DFT results

| crystal | symmetry | case | method | remark | result |
|---|---|---|---|---|---|
| KNiCl3 | Pm-3m | - | HSE06 | not the ground state; doubtful | D(E) averaged from about 0.2 eV below to about 0.2 eV above EF 0.265 states/eV per atom |
| As1 La1 O3 | P2₁/m | - | HSE06 | - | computed band gap Eg 3.98 eV |
| ordered In₁.₅Ga₀.₅O₃ | R-3 | conduction electrons | HSE06+SOC | - | S (900 K, doping 1e+18 cm⁻³) -448 μV/K; S (900 K, doping 1e+19 cm⁻³) -255 μV/K; S (900 K, doping 1e+20 cm⁻³) -95 μV/K |
| Br3 Ge1 K1 | Pna2₁ | - | r2SCAN+rVV10 | - | absolute value of the nuclear quadrupole coupling constant of germanium 17.9 MHz; highest nuclear quadrupole resonance frequency of germanium 2.95 MHz |
| Ba1 Mn2 O8 P2 | I4₁/acd | - | r2SCAN+U | - | energy above the convex hull 0.0 meV per atom; theoretical density 4.56 g/cm3 |
| Rb2ZnGeTe4 | I-42m | - | HSE06 | - | min. optical phonon freq. at Γ (imag. as negative) 43.29 cm^-1 |
| C1 Si2 W2 Y1 | P4/mmm | - | SevenNet-l3i5 (machine-learned potential) | - | average volume per atom 15.7 Å³ per atom |
| cubic SiC₂N₄(100)/monoclinic Ag₂SiS₃(001) heterointerface | - | - | r2SCAN+rVV10 with HSE06 band edges | - | valence band offset Ev(SiC₂N₄) − Ev(Ag₂SiS₃) -1.35 eV; conduction band offset Ec(SiC₂N₄) − Ec(Ag₂SiS₃) 1.70 eV |
| F6 In1 Rh1 | C2/m | 2D sheet, thickness of 3 layers | HSE06+D3 | - | surface electron affinity 5.03 eV |
| Br9 Cs3 Tl2 | P-3m1 | - | r2SCAN+rVV10 | - | energy above the convex hull 7 meV per atom; cohesive energy 2.74 eV atom⁻¹; theoretical density 5.15 g/cm3; energy of formation including the spin-orbit interaction -1.273 eV atom⁻¹ |
| Al2 Cs3 Sb3 | P2₁/m | interstitial antimony | r2SCAN+rVV10 with HSE06 band edges | - | (+1/0) defect level above the top of the valence band 0.64 eV; (+1/0) defect level below the bottom of the conduction band 0.62 eV; (0/-1) defect level above the top of the valence band 0.82 eV; (0/-1) defect level below the bottom of the conduction band 0.44 eV |
| amorphous Ti69Pb18Si13 oxide | - | - | r2SCAN with HSE06's shift | a learned potential made the glass | computed Eg (Tauc) 3.902 eV; index of refraction at 633 nm 2.257 |
| PtSnO4 | C2/m | - | r2SCAN+rVV10 | - | energy above the convex hull 132 meV per atom; cohesive energy 4.68 eV atom⁻¹; theoretical density 8.70 g/cm3; energy of formation including the spin-orbit interaction -1.190 eV atom⁻¹ |
| Al1 Ga1 O3 | R3c | - | HSE06 | - | average volume per atom 9.0 Å³ per atom |
| Al2 B2 Ru3 | Cmmm | - | r²SCAN | - | Ru 4d contribution to N(EF) in states per eV per Ru atom 0.64; Al 3p contribution to N(EF) in states per eV per Al atom 0.082; B 2p contribution to N(EF) in states per eV per B atom 0.14 |
| Ba6 S8 Zr1 | Fm-3m | - | optB88-vdW | - | CBM effective mass 0.59 m_0 |
| Cr3 Ni1 | Pm-3n | zinc-on-nickel substitution, 1 of 8 replaced | PBEsol | - | energy of substitution 0.47 eV |
| Co1 Pd1 Rh1 | Cmcm | - | HSE06 | - | computed band gap Eg 0.00 eV |
| a-Si-Al-O (cation ratio Si:Al = 80:20) | - | - | r2SCAN+rVV10 | a learned potential made the glass; this method failed its lab check; its conductivities tend to be low | Allen-Feldman thermal conductivity at 600 K 1.15 W/m·K |
| α-Al₂O₃ | - | carbon-on-aluminum substitution paired with an yttrium-on-aluminum substitution | HSE06 | C_Al–Y_Al(-3) can rearrange into a lower defect; C_Al–Y_Al(-3) is lower with its parts further apart; C_Al–Y_Al(-3) has rearranged away from the named sites | metastable (-2/-3) defect level above the top of the valence band 6.02 eV; metastable (-2/-3) defect level below the bottom of the conduction band 2.09 eV |
| Bi2 Hf2 Ir1 Rh1 | Pm | 193Ir Mössbauer spectroscopy | r²SCAN | - | mean isomer shift δ with respect to metallic iridium 0.41 mm/s |
| tetragonal MoO₂(100) grown on tetragonal Ba₂ZrO₄(110) | - | - | r2SCAN+rVV10 | - | minimum distance across the interface d_min 1.87 angstrom; potential step due to the interface dipole 2.65 eV |
| Li2SrNiCuN2 | Amm2 | - | PBEsol+DMFT at 600 K with a fixed double counting | - | share of the density of states projected onto magnetic ions at the poorer gap edge in dynamical mean-field theory (0 if there is no gap or a wide band sets it) 0.00 % |
| Hf1 Se3 | Cmcm | ε_biax = +0.5% in the (010) plane | HSE06+D3 | - | computed smallest direct gap 1.257 eV; E_strain 0.463 meV per atom; average in-plane normal stress (+ tensile, − compressive) 0.673 GPa |
| Ag2 Be1 S4 Si1 | I-4 | interstitial hydrogen atom, growth conditions giving the lowest defect formation energy | r2SCAN with HSE06 band edges | - | defect formation energy E^f for a mid-gap Fermi level 1.99 eV |
| O6 Sn2 Zr1 | P-31m | - | PBEsol | - | compression modulus 193 GPa |
| Eu1 F8 Y2 | Cm | - | r²SCAN | - | magnetization M 0.64 μ_B/atom |
| LiCaSeCl | R3m | - | PBEsol | - | formation energy -1.69 eV atom⁻¹ |
| Sn1 Te4 Ti1 | P3m1 | ε_biax = +1.5% in the (0001) plane | HSE06 | - | computed band gap Eg 0.00 eV |
| Ga1 La1 Pt2 Ti1 | I-4m2 | - | PBEsol | - | D(E) averaged from about 0.2 eV below to about 0.2 eV above EF 0.886 states/eV per atom; GH 28.24 GPa; isotropic Young's modulus in the Voigt–Reuss–Hill (VRH) scheme 79.19 GPa; elastic modulus C11 159.4 GPa; elastic modulus C12 114.2 GPa; elastic modulus C13 119.7 GPa |
| Co39 Ga38 Zr3 | P4/m | - | r²SCAN | - | shear modulus of elasticity 80 GPa; Young modulus 209 GPa |
| rhombohedral PdCoO₂(01-12) grown on cubic BaSnO₃(100) | - | - | r2SCAN+rVV10 | - | minimum distance across the interface d_min 1.98 angstrom; potential step due to the interface dipole 0.650 eV |